Task: estimate the r²SCAN result for Fr2YAcS4 (R-3m) (remark: without LO-TO splitting).
Answer: highest phonon wavenumber at q = 0 (without LO–TO splitting) 275 cm-1

Q: What does r²SCAN give for Li2Al5Sn (P4/mmm)?
A: The mass per unit volume is 3.20 g/cc, the cohesive energy per atom is 3.14 eV atom⁻¹ and the electronic density of states at the Fermi level N(EF) is 0.295 per eV per atom.

Q: What does r²SCAN give for K3Sc2V3O12 (C2/c)?
A: The mass per unit volume is 3.19 g/cc, the E_compound − E_competing phases is -1 meV/atom and the cohesive energy per atom is 5.81 eV atom⁻¹.

Task: estimate the r2SCAN+U result for LiTiO2 (Fddd).
Answer: net spin moment 0.00 μB per atom

Task: estimate the r²SCAN result for the (11-20) facet of HgSiN2 (P3m1) (d_slab = 9.4 Å) (remark: doubtful: the cells may differ in a second way, such as a distortion that only some of them made, so their differences needn't come from the stated change).
Answer: conduction band minimum below the vacuum level 4.60 eV

Experimentally, Au (Fm-3m) has a mean surface energy of 1.41 J/m² (at melting point, in vacuum, zero creep).
Q: What does revPBE+D3(BJ) give for the (1 1 1) facet of Au (Fm-3m) (d_slab = 16.5 Å) (remark: doubtful: it includes the strain energy of another functional's geometry)?
A: The E_surf is 1.80 J/m².

Q: What does GGA-PBEsol give for cubic BAs (F-43m)?
A: The static dielectric constant is 10.0.

Q: What does PBE+D3 give for a two-dimensional (2D) nanosheet of GeSSe (P3m1) (2-layer)?
A: The cleavage energy is 0.33 J/m².